First-principles data

Calculations on LuBeAlC2 (P3m1) with r2SCAN+rVV10 yield a density ρ of 7.08 g/cm³ and a cohesive energy of 6.05 eV/atom.